crystal; symmetry; case; method; remark; result
junction between In0.6875Ga0.3125As0.625Sb0.375 and GaSb on a (001) InAs substrate; -; -; HSE06 + spin-orbit coupling; -; "conduction band offset (second layer relative to the first layer) 0.708 eV; valence band offset (first layer relative to the second layer) -0.258 eV; calculated bandgap of the first layer 0.161 eV; calculated bandgap of the second layer 0.610 eV"
monoclinic V2O3(SeO4)2; C2/c; -; r2SCAN meta-GGA; -; "high-frequency dielectric constant 4.10; lattice contribution to the permittivity ε_latt 8.69; n 2.02; n_max − n_min 0.297; sub-bandgap reflectance 0.115; electronic part of the polarisability (αel) 23.7 Å³ per formula unit"
amorphous Si24Ca11.6B4.7Al2.6O30.9N26.3; -; -; r2SCAN+rVV10; a learned potential made the glass; "mean nearest-neighbour bond distance 1.959 angstrom; formation energy per atom (E_form) -2.175 eV atom⁻¹"
trigonal Zr3Pd4In2; P-3m1; at 6 GPa; r2SCAN meta-GGA; -; relative volume change -3.993 %
monoclinic K2CoF4; C2/m; -; r2SCAN+U; -; "elastic stiffness C11 87.9 GPa; elastic stiffness C12 41.5 GPa; elastic stiffness C13 31.6 GPa; elastic stiffness C22 86.0 GPa; elastic stiffness C23 31.7 GPa; elastic stiffness C33 95.3 GPa"
tetragonal Rb2BaPa2S7; I4/mmm; -; HSE06 hybrid DFT; -; calculated Eg 2.09 eV
trigonal PdO2; P-3m1; -; r2SCAN and r2SCAN+rVV10; -; "high-frequency dielectric constant 10.2; lattice contribution to the permittivity ε_latt 3.47; n 3.20; n_max − n_min 1.438; sub-bandgap reflectance 0.274; electronic part of the polarisability (αel) 6.01 Å³ per formula unit"
Mn2NiAuN; P4/mmm; -; r2SCAN meta-GGA; -; "elastic stiffness C11 257 GPa; elastic stiffness C12 77.1 GPa; elastic stiffness C13 114 GPa; elastic stiffness C33 306 GPa; elastic stiffness C44 72.4 GPa; elastic stiffness C66 58.4 GPa"